{"compound": "fcc Ni(110) covered by orthorhombic SrZrO3(001)", "method": "r²SCAN+rVV10", "remark": "it rests on a soft mode; an idealized interface; this method failed its lab check", "inverse areal capacitance of the interface with ions free to relax [m²/F]": -0.7, "relaxed-ion equivalent oxide thickness change ΔEOT [angstrom]": -0.2}